Computed values

We ran DFT-PBEsol on a (100)-oriented surface of PbFCl-type FSY (9.3 Å film) and found that its surface energy σ is 0.9 J m-2. We ran DFT-PBEsol on monoclinic NiTi [P21/m] and found that its min. Ni–1NN distance is 2.511 Å and its first-shell Ni bond distance (max.) is 2.883 Å. We ran DFT-r2SCAN on orthorhombic IrRh2V3 [Cmmm] and found that its 3d orbital population per V atom (occupied states) is 3.8, its V 3d-band center vs. E_F (occupied states) is -2.08 eV, its 4d orbital population per Rh atom (occupied states) is 8.3, its Rh 4d-band center vs. E_F (occupied states) is -3.19 eV, its 5d orbital population per Ir atom (occupied states) is 7.9 and its Ir 5d-band center vs. E_F (occupied states) is -3.61 eV. We ran DFT-r2SCAN on tetragonal MoNaO8PuSe [I-4] and found that its energy above hull (E_hull) is 55 meV atom⁻¹, its cohesive energy (E_coh) is 5.00 eV atom⁻¹, its density ρ is 6.02 g cm⁻³ and its heat of formation with spin-orbit effects included is -2.048 eV atom⁻¹.